Simulation summary

compound; symmetry; system; method; remark; result
ScVTa2O8; P2, no. 3; -3% biaxial strain in the (001) plane; SCAN+rVV10; -; net moment 0.2 μB/atom
Ga2Te; P4/nmm, no. 129; -; r2SCAN+rVV10; -; net moment 0.0 μB/atom
CuMg2InSe4; Pmn21; (100) surface; DFT (r2SCAN); -; surface energy 0.4 J/m2
Mg2Pt3Sb; R-3m, no. 166; -; DFT (r2SCAN); -; "field gradient Vzz (Mg) -0.93 ×10²¹ V/m²; field gradient's asymmetry (Mg) 0.00; quadrupole coupling size (Mg) 4.46 MHz; highest NQR line (Mg) 1.34 MHz; field gradient Vzz (Sb) -6.26 ×10²¹ V/m²; field gradient's asymmetry (Sb) 0.00"
Rb2TcCl5F; I4mm; -; r2SCAN+rVV10; -; "energy above hull 26 meV/atom; cohesive energy 3.67 eV/atom; density 3.33 g/cm³"
BaSiF; R-3m, no. 166; -; DFT (r2SCAN); -; distance to the next valence band 1.48 eV
AgCd2InSe4; I-42m, no. 121; In-site vacancy; r2SCAN+rVV10 with HSE06 band edges; further charges may be stable; "transition level above valence band (+2/0) 0.21 eV; transition level below conduction band (+2/0) 0.98 eV; transition level above valence band (0/-1) 0.70 eV; transition level below conduction band (0/-1) 0.49 eV; transition level above valence band (-1/-2) 0.93 eV; transition level below conduction band (-1/-2) 0.27 eV"
La3GaN; Pm-3m, no. 221; -; DFT (r2SCAN); -; "density 6.38 g/cm³; energy above competing phases -34 meV/atom; cohesive energy 4.84 eV/atom; states at Fermi level 0.45 per eV per atom"